Computed values

LDA predicts that Ru5Co [P-6m2, #187] (remark: other calculations of this phase find no net moment) has a magnetic moment per formula unit of 0.91 μB.
r2SCAN gives PdRu2O4 [Pm, #6] a magnetic moment of 0.16 μB per formula unit.
r2SCAN predicts that Sr2MgZrO5 [Ima2, #46] has a magnetic moment per formula unit of 0.00 μB.
r2SCAN gives LaTi2O5F [Pnma] a magnetic moment of 0.00 μB per formula unit.
r2SCAN predicts that MgCo6P4 [P-6m2, #187] (remark: the magnetic order is undecided) has a magnetic moment of 1.99 μB/formula unit.
r2SCAN predicts that Sc4Ti9C11 [C2/m] (remark: the magnetic order is undecided) has a magnetic moment of 1.63 μB/formula unit.
r2SCAN predicts that Cd2Mn2Nb2O9 [P-3c1, #165] has a magnetic moment per formula unit of 0.00 μB.
r2SCAN predicts that Li4GdTcO6 [C2, #5] has a magnetic moment of 0.00 μB per formula unit.